Computed values

Ba2CrMn3P4 (P42/mcm) | r2SCAN+rVV10 | unit cell volume 413.8 Å³ | number of formula units Z 2
Si2CGe (P3m1) | LDA | unit cell volume (4 atoms) 59.55 Å³
RbLaS2 (P63/mmc) | PBEsol | unit cell volume (8 atoms) 237.6 Å³
Zr4AgC2Bi (P-6m2) | MACE-MPA-0 (machine-learned potential) | unit cell volume (8 atoms) 145.4 Å³